DFT results

With r²SCAN+rVV10 shifted to the HSE06 gap, we obtain for ordered Ba₀.₅Ca₀.₅As in P-6m2, #187 a computed onset above band gap of 1.00 eV, an onset of direct absorption at 10 per μm of 2.17 eV, a direct absorption at 589 nm of 3.1 per μm and an efficiency of an ideal solar cell 0.5 μm thick by direct absorption of 7.1 %.
Calculations on Zn₃MnCr₈Se₁₆ in R3m, #160 with r²SCAN shifted to the HSE06 gap yield a computed onset above band gap of 0.58 eV, an onset of direct absorption at 10 per μm of 2.14 eV, a direct absorption at 589 nm of 9.1 per μm and an efficiency of an ideal solar cell 0.5 μm thick by direct absorption of 17.4 %.
With r²SCAN shifted to the HSE06 gap, we obtain for CaAgSeF in P4/nmm a computed onset above band gap of 0.03 eV, an onset of direct absorption at 10 per μm of 3.41 eV, a direct absorption at 589 nm of 1.4 per μm and an efficiency of an ideal solar cell 0.5 μm thick by direct absorption of 20.3 %.
Calculations on Ca₅Ga₂P₆ in Pbam, #55 with r²SCAN shifted to the HSE06 gap yield a computed onset above band gap of 0.68 eV, an onset of direct absorption at 10 per μm of 2.52 eV, a direct absorption at 589 nm of 6.5 per μm and an efficiency of an ideal solar cell 0.5 μm thick by direct absorption of 18.7 %.
Calculations on Nd₃BeCrS₇ in P6₃, #173 with r²SCAN shifted to the HSE06 gap (remark: 4f levels left out) yield a computed onset above band gap of 0.07 eV, an onset of direct absorption at 10 per μm of 2.82 eV, a direct absorption at 589 nm of 0.00 per μm and an efficiency of an ideal solar cell 0.5 μm thick by direct absorption of 18.4 %.
Calculations on FrPt(SO₄)₂ in P-1, #2 with r²SCAN shifted to the HSE06 gap yield a computed onset above band gap of 0.09 eV and an efficiency of an ideal solar cell 0.5 μm thick by direct absorption of 24.7 %.
With r²SCAN+rVV10 shifted to the HSE06 gap, we obtain for Tl₃Pr₂AcS₆ in C2/m, #12 (remark: 4f levels left out) a computed onset above band gap of 0.75 eV, an onset of direct absorption at 10 per μm of 3.89 eV, a direct absorption at 589 nm of 0.00 per μm and an efficiency of an ideal solar cell 0.5 μm thick by direct absorption of 2.6 %.
Calculations on BaTiSe3 in Cc with r²SCAN+rVV10 shifted to the HSE06 gap yield a computed onset above band gap of 0.35 eV, an onset of direct absorption at 10 per μm of 1.28 eV, a direct absorption at 589 nm of 28 per μm and an efficiency of an ideal solar cell 0.5 μm thick by direct absorption of 15.4 %.
Calculations on Ca₂YMoO₆ in P2₁/c, #14 with r²SCAN+U shifted to the HSE06 gap yield a computed onset above band gap of 0.60 eV, an onset of direct absorption at 10 per μm of 2.05 eV, a direct absorption at 589 nm of 12 per μm and an efficiency of an ideal solar cell 0.5 μm thick by direct absorption of 10.1 %.
With r²SCAN+rVV10 shifted to the HSE06 gap, we obtain for K₅AuPoO₂ in P4/mmm, #123 a computed onset above band gap of 0.65 eV, an onset of direct absorption at 10 per μm of 3.76 eV, a direct absorption at 589 nm of 0.00 per μm and an efficiency of an ideal solar cell 0.5 μm thick by direct absorption of 4.3 %.
Calculations on HgS in Fddd, #70 with r²SCAN+rVV10 shifted to the HSE06 gap yield a computed onset above band gap of 0.03 eV, an onset of direct absorption at 10 per μm of 3.07 eV, a direct absorption at 589 nm of 3.2 per μm and an efficiency of an ideal solar cell 0.5 μm thick by direct absorption of 30.1 %.
Calculations on KLiCeSe₃ in P2₁/m, #11 with r²SCAN+rVV10 shifted to the HSE06 gap yield a computed onset above band gap of 0.28 eV, an onset of direct absorption at 10 per μm of 2.43 eV, a direct absorption at 589 nm of 0.77 per μm and an efficiency of an ideal solar cell 0.5 μm thick by direct absorption of 17.8 %.
Calculations on Cs₃K₂AuBi₂ in R-3m, #166 with r²SCAN shifted to the HSE06 gap + SOC yield a computed onset above band gap of 0.56 eV, an onset of direct absorption at 10 per μm of 1.68 eV, a direct absorption at 589 nm of 25 per μm and an efficiency of an ideal solar cell 0.5 μm thick by direct absorption of 14.1 %.
Calculations on Li₃V₅O₁₀ in P-1, #2 with r²SCAN+U shifted to the HSE06 gap yield a computed onset above band gap of 0.09 eV, an onset of direct absorption at 10 per μm of 2.69 eV, a direct absorption at 589 nm of 0.00 per μm and an efficiency of an ideal solar cell 0.5 μm thick by direct absorption of 13.1 %.
With r²SCAN+U shifted to the HSE06 gap, we obtain for BaYFe4O7 in C2 a computed onset above band gap of 0.03 eV, an onset of direct absorption at 10 per μm of 2.13 eV and an efficiency of an ideal solar cell 0.5 μm thick by direct absorption of 18.6 %.
Calculations on ordered Sb₂Se₁.₅S₁.₅ in P2₁/m, #11 with r²SCAN+rVV10 shifted to the HSE06 gap yield a computed onset above band gap of 0.15 eV, an onset of direct absorption at 10 per μm of 2.17 eV, a direct absorption at 589 nm of 7.6 per μm and an efficiency of an ideal solar cell 0.5 μm thick by direct absorption of 25.3 %.
Calculations on ZrSe2 in P63mc with r²SCAN+rVV10 shifted to the HSE06 gap yield a computed onset above band gap of 0.73 eV, an onset of direct absorption at 10 per μm of 1.97 eV, a direct absorption at 589 nm of 14 per μm and an efficiency of an ideal solar cell 0.5 μm thick by direct absorption of 13.5 %.
With r²SCAN+rVV10 shifted to the HSE06 gap, we obtain for KAuAsS₃ in C2/m, #12 a computed onset above band gap of 0.48 eV, an onset of direct absorption at 10 per μm of 2.67 eV, a direct absorption at 589 nm of 0.00 per μm and an efficiency of an ideal solar cell 0.5 μm thick by direct absorption of 12.8 %.
Calculations on TbErCF2 in P3m1 with r²SCAN shifted to the HSE06 gap (remark: 4f levels left out) yield a computed onset above band gap of 0.18 eV, an onset of direct absorption at 10 per μm of 2.23 eV, a direct absorption at 589 nm of 3.7 per μm and an efficiency of an ideal solar cell 0.5 μm thick by direct absorption of 18.5 %.
With r²SCAN+rVV10 shifted to the HSE06 gap, we obtain for Rb₂PbSnSb₂ in P3m1, #156 a computed onset above band gap of 0.13 eV, an onset of direct absorption at 10 per μm of 1.69 eV, a direct absorption at 589 nm of 32 per μm and an efficiency of an ideal solar cell 0.5 μm thick by direct absorption of 15.0 %.
Calculations on NaSbI4 in C2/m with r²SCAN shifted to the HSE06 gap + SOC yield a computed onset above band gap of 0.17 eV, an onset of direct absorption at 10 per μm of 2.31 eV, a direct absorption at 589 nm of 3.6 per μm and an efficiency of an ideal solar cell 0.5 μm thick by direct absorption of 22.5 %.
Calculations on Ag₂HgSiSe₂S₂ in C2, #5 with r²SCAN shifted to the HSE06 gap yield a computed onset above band gap of 0.20 eV, an onset of direct absorption at 10 per μm of 2.53 eV, a direct absorption at 589 nm of 5.0 per μm and an efficiency of an ideal solar cell 0.5 μm thick by direct absorption of 26.1 %.
Calculations on Hg₂C₂S₃I₄ in P2₁/c, #14 with r²SCAN+rVV10 shifted to the HSE06 gap yield a computed onset above band gap of 0.05 eV, an onset of direct absorption at 10 per μm of 2.68 eV, a direct absorption at 589 nm of 0.00 per μm and an efficiency of an ideal solar cell 0.5 μm thick by direct absorption of 11.0 %.
Calculations on C₃₀H₄₀S₈ in P-1, #2 with r²SCAN+rVV10 shifted to the HSE06 gap yield a computed onset above band gap of 0.00 eV, an onset of direct absorption at 10 per μm of 2.31 eV, a direct absorption at 589 nm of 0.00 per μm and an efficiency of an ideal solar cell 0.5 μm thick by direct absorption of 13.7 %.
With r²SCAN+rVV10 shifted to the HSE06 gap, we obtain for Sr₃SnH₂ in Cmcm, #63 a computed onset above band gap of 0.36 eV, an onset of direct absorption at 10 per μm of 1.50 eV, a direct absorption at 589 nm of 57 per μm and an efficiency of an ideal solar cell 0.5 μm thick by direct absorption of 13.3 %.
With r²SCAN+rVV10 shifted to the HSE06 gap, we obtain for C₁₈H₄F₄N₄S₄ in P-1, #2 a computed onset above band gap of 0.34 eV, an onset of direct absorption at 10 per μm of 2.19 eV, a direct absorption at 589 nm of 0.00 per μm and an efficiency of an ideal solar cell 0.5 μm thick by direct absorption of 13.4 %.
With r²SCAN+U shifted to the HSE06 gap, we obtain for Mn₉(PO₄)₈ in P-1, #2 a computed onset above band gap of 0.03 eV, an onset of direct absorption at 10 per μm of 0.55 eV, a direct absorption at 589 nm of 1.4 per μm and an efficiency of an ideal solar cell 0.5 μm thick by direct absorption of 7.6 %.
Calculations on PdN2F3 in C2/m with r²SCAN+rVV10 shifted to the HSE06 gap yield a computed onset above band gap of 0.53 eV, an onset of direct absorption at 10 per μm of 2.74 eV, a direct absorption at 589 nm of 0.00 per μm and an efficiency of an ideal solar cell 0.5 μm thick by direct absorption of 7.3 %.
With r²SCAN+rVV10 shifted to the HSE06 gap, we obtain for Cs3KMo2S8 in P-3m1 a computed onset above band gap of 0.22 eV, an onset of direct absorption at 10 per μm of 2.83 eV, a direct absorption at 589 nm of 0.00 per μm and an efficiency of an ideal solar cell 0.5 μm thick by direct absorption of 7.2 %.
Calculations on Ba₂As₃ in P2₁/c, #14 with r²SCAN+rVV10 shifted to the HSE06 gap yield a computed onset above band gap of 0.24 eV, an onset of direct absorption at 10 per μm of 1.61 eV, a direct absorption at 589 nm of 22 per μm and an efficiency of an ideal solar cell 0.5 μm thick by direct absorption of 26.2 %.
With r²SCAN+rVV10 shifted to the HSE06 gap, we obtain for K₄Sr₂SnP₄ in Cc, #9 a computed onset above band gap of 0.13 eV, an onset of direct absorption at 10 per μm of 2.63 eV, a direct absorption at 589 nm of 5.1 per μm and an efficiency of an ideal solar cell 0.5 μm thick by direct absorption of 27.0 %.
Calculations on TlPSeS2 in Immm with r²SCAN+rVV10 shifted to the HSE06 gap yield a computed onset above band gap of 0.22 eV, an onset of direct absorption at 10 per μm of 2.90 eV, a direct absorption at 589 nm of 0.00 per μm and an efficiency of an ideal solar cell 0.5 μm thick by direct absorption of 14.9 %.